Calculated properties

formula & symmetry & system & functional & remark & result \\
\hline
LaMg2Rh2 & P4/mbm & - & r2SCAN & - & stiffness matrix element C11 123 GPa; stiffness matrix element C12 118 GPa; stiffness matrix element C13 51.8 GPa; stiffness matrix element C33 135 GPa; stiffness matrix element C44 35.3 GPa; stiffness matrix element C66 45.6 GPa \\
Bi4V2O11 & #2 & F substitutional on O (F_O), site 2i at 0.02 0.76 0.49, in the growth that favours it most & r2SCAN with HSE06 band edges & further charges may be stable & E_f(q = +1, EF = E_VBM) -1.92 eV \\
Li3RhO4 & #12 & - & r2SCAN & - & density of states effective mass for electrons 13 mₑ; electron effective density of states (Nc) at room temperature 1.2e+21 cm⁻³; gap to the next-higher conduction band in the same spin channel 0.02 eV; mh* 2.4 mₑ; mh* (DOS) 8.6 mₑ; valence-band effective DOS at room temperature 6.3e+20 cm⁻³ \\
pyrochlore In2Ge2O7 & - & - & r2SCAN shifted to the HSE06 gap & - & n(0) 1.99; ion-clamped dielectric constant 3.94; refractive index at a wavelength of 589 nm 2.02; constringence 34; direct absorption edge (α = 1 μm⁻¹) 3.99 eV; computed absorption onset energy minus bandgap 0.91 eV \\